DFT results

[BEEF-vdW] Mg2Hg4Se5S [Cm]: unit cell volume (Z = 2) = 707.5 Å³
[r²SCAN] MnNiSi [P-62m]: unit cell volume = 108.5 Å³, number of atoms in the cell = 9, volume per atom = 12.06 Å³
[SevenNet-0 (machine-learned potential)] alpha-KHF2 [I4/mcm]: unit cell volume = 226.6 Å³, number of formula units Z = 4
[DFT-LDA] TiMnRhSi [F-43m]: unit cell volume = 194.4 Å³, number of formula units Z = 4, volume per atom = 12.15 Å³
[PBE+D3(BJ)] YVN2Br2 [R3m]: unit cell volume (hexagonal axes, 18 atoms) = 322.9 Å³, volume per atom = 17.94 Å³
[SevenNet-l3i5 (machine-learned potential)] Mg4AsBr5 [P-62m]: unit cell volume = 296.2 Å³, number of atoms in the cell = 10
[GGA-PBEsol] Zr2Si3C4Ge [I-4m2]: unit cell volume = 285.9 Å³, number of formula units Z = 2
[GGA-PBEsol] Ca2Ni4AgBi3 [P-4m2]: unit cell volume = 200.8 Å³, number of atoms in the cell = 10